DFT results

## Ta4WPd3Se [P4/nmm]
a calculation of the electrons' pair interaction (RPA screening on LDA's bands) results
electron-electron repulsion parameter μ: 0.20